Formula & Space group & System & Functional & Initial-state shift [eV] \\
\hline
γ-MnO2 & C2/m, no. 12 & XPS Mn 2p signal, reference: ferromagnetic MnP, in space group 62 & DFT-r2SCAN & 1.04 \\
La3YO6 & Ia-3, no. 206 & XPS La 3d signal, reference: fcc lanthanum, in space group 225 & DFT-r2SCAN & -3.89 \\